Q: What does r²SCAN+rVV10 give for ZrReRuAl (space group F-43m)?
A: The cell volume is 249.0 Å³ and the number of atoms in the cell is 16.

Task: estimate the HSE06 result for CdMg4S2Se3 (space group Imm2, No. 44).
Answer: cell volume 506.5 Å³, number of atoms in the cell 20 and volume per atom 25.32 Å³

Task: estimate the PET-OMat-S (machine-learned potential) result for ScRhPt2 (space group P4/mmm, No. 123).
Answer: cell volume (4 atoms) 62.89 Å³

Task: estimate the MACE-MPA-0 (machine-learned potential) result for SiC (space group Pmma).
Answer: cell volume 85.77 Å³, number of formula units Z 4 and volume per atom 10.72 Å³

Q: What does LDA give for HgPbSn2S3Se (space group Pm)?
A: The cell volume (8 atoms) is 186.3 Å³ and the volume per atom is 23.29 Å³.

Task: estimate the LDA result for CsKMgSe2 (space group P-4m2, No. 115).
Answer: cell volume 159.6 Å³ and number of formula units Z 1

Q: What does MACE-MPA-0 (machine-learned potential) give for FeCoNi10 (space group C2/m, No. 12)?
A: The cell volume is 264.3 Å³ and the number of atoms in the cell is 24.

Task: estimate the HSE06 result for NaCa4Ta3O12 (space group Im-3m, No. 229).
Answer: cell volume (40 atoms) 517.3 Å³

Task: estimate the r2SCAN result for MgAg2SiSe4 (space group I-42m, No. 121).
Answer: cell volume (16 atoms) 402.9 Å³

Task: estimate the r2SCAN result for MoPd4Ag (space group Pmmm, No. 47).
Answer: cell volume (Z = 1) 91.74 Å³

Task: estimate the r2SCAN result for Ag2InAlO4 (space group P-3m1, No. 164).
Answer: cell volume 102.7 Å³ and number of formula units Z 1

Task: estimate the HSE06 result for Cu2Tl2STe3 (space group C2).
Answer: cell volume (16 atoms) 463.4 Å³

Q: What does SevenNet-0 (machine-learned potential) give for TaCo2 (space group Fd-3m, No. 227)?
A: The cell volume (24 atoms) is 305.1 Å³ and the volume per atom is 12.71 Å³.

Q: What does HSE06 give for GeRu2O6 (space group P-31m) (remark: doubtful)?
A: The cell volume is 88.29 Å³, the number of formula units Z is 1 and the volume per atom is 9.809 Å³.

Task: estimate the r²SCAN+rVV10 result for RbCeTe2 (space group R-3m, No. 166).
Answer: cell volume (hexagonal axes) 476.9 Å³ and number of atoms in the cell 12

Q: What does BEEF-vdW give for La3CuO2S3 (space group Pnma)?
A: The cell volume is 711.0 Å³ and the number of formula units Z is 4.